Simulation summary

full matrix elements in PBEsol, on HSE06's bands run on BeCdS₂ (space group Pna2₁) finished: electron mobility from full matrix elements = 210 cm²/(V s)
full matrix elements in PBEsol, on HSE06's bands run on 1T-PtS₂ (space group P3̄m1) finished: electron mobility from full matrix elements = 440 cm²/(V s)
full matrix elements in PBEsol, on HSE06's bands run on CdSiP₂ chalcopyrite finished: electron mobility from full matrix elements = 520 cm²/(V s)